Computed values

B-Ta2O5 [C2/c, no. 15], substitutional Al impurity at the Ta site, at the defect's most favorable μ limit / r2SCAN with HSE06 band edges (remark: further charges may be stable) / formation energy with Fermi level in mid gap: 1.41 eV